Computed values

Compound & Space group & Method & Remark & Result \\
\hline
GaMg₂CuSe₄ & I4̄2m, tetragonal & r2SCAN & - & large-polaron binding energy for holes 36 meV; Fröhlich polaron binding energy Ep (electron) 13 meV \\
Pd₄Y₅Si₆ & Immm, orthorhombic & r2SCAN & metallic, and in good metals electrons carry most of the heat & Pugh's ratio B/G 1.72; longitudinal sound velocity 5.83 km/s; S-wave velocity VS 3.34 km/s; mean sound velocity vm 3.71 km/s; characteristic Debye temperature Θ 415 K; minimum lattice thermal conductivity 0.98 W/m·K \\